| Compound | Symmetry | Method | Result |
|---|---|---|---|
| Ta₂Al₄C₅ | R-3m, No. 166 | r²SCAN | unit cell volume (hexagonal axes) 369.3 Å³; number of formula units Z 3; volume per atom 11.19 Å³ |
| CsSbSeTe | R3m, No. 160 | HSE06 | unit cell volume (hexagonal axes) 429.6 Å³; number of formula units Z 3; volume per atom 35.80 Å³ |
| B₂AsN | P-4m2, No. 115 | PBE+D3(BJ) | unit cell volume (Z = 1) 37.81 Å³; volume per atom 9.453 Å³ |
| Ti₃S₂Se₄ | P-3m1, No. 164 | rVV10 | unit cell volume (Z = 1) 192.7 Å³ |
| Pb₂TiSnO₆ | P4mm, No. 99 | PBEsol | unit cell volume (10 atoms) 130.3 Å³ |
| SnSi₃ | P2/m, No. 10 | r²SCAN | unit cell volume 1892 Å³; number of formula units Z 20 |
| CaCu₂O₃ | Pmmn, No. 59 | r²SCAN | unit cell volume 145.9 Å³; number of formula units Z 2; volume per atom 12.16 Å³ |
| SrZr₂O₅ | P-62m, No. 189 | r²SCAN | unit cell volume (Z = 1) 120.4 Å³ |
| InGa₂P₂Sb | P3m1, No. 156 | r²SCAN+rVV10 | unit cell volume 147.2 Å³; number of formula units Z 1 |
| Sc₄GeSe₃ | R-3m, No. 166 | r²SCAN+rVV10 | unit cell volume (hexagonal axes) 490.8 Å³; number of formula units Z 3 |
| KCdIrCl₆ | C2, No. 5 | PET-OMAD-S (machine-learned potential) | unit cell volume (18 atoms) 496.8 Å³ |
| InGaO3 | Cmc21 | r²SCAN+D3(BJ) | unit cell volume 246.8 Å³; number of atoms in the cell 20 |
| TiSi5C6 | P3m1 | r²SCAN | unit cell volume 129.3 Å³; number of formula units Z 1 |
| BaO (baria) | F-43m, No. 216 | r²SCAN-L | unit cell volume 206.9 Å³; number of atoms in the cell 8; volume per atom 25.86 Å³ |
| NiSn2O5 | Cmcm | r²SCAN+U+rVV10 | unit cell volume (32 atoms) 409.3 Å³ |
| Bi₂Ni₂O₅ | P2₁2₁2, No. 18 | r²SCAN+U+rVV10 | unit cell volume 229.7 Å³; number of formula units Z 2 |